DFT results

[r2SCAN meta-GGA] B2 DyMg: α_V/3 at room temperature (r2SCAN, full QHA) = 13.1 ×10⁻⁶ K⁻¹, proportion of the positive part of the thermal expansion coefficient α at room temperature cancelled by phonons with Grüneisen parameter γ < 0, from the r2SCAN functional = 0.00 %, tensile modulus × squared mean CLTE (300 K, r2SCAN) = 8.8 J/(m³ K²)
[r2SCAN meta-GGA] Ti3MnB8 (No. 191): α_V/3 at room temperature (r2SCAN, full QHA) = 5.9 ×10⁻⁶ K⁻¹, proportion of the positive part of the thermal expansion coefficient α at room temperature cancelled by phonons with Grüneisen parameter γ < 0, from the r2SCAN functional = 0.00 %
[r2SCAN meta-GGA] HfGeO4 (hafnium germanate) (No. 88): α_V/3 at room temperature (r2SCAN, full QHA) = 4.8 ×10⁻⁶ K⁻¹, proportion of the positive part of the thermal expansion coefficient α at room temperature cancelled by phonons with Grüneisen parameter γ < 0, from the r2SCAN functional = 0.00 %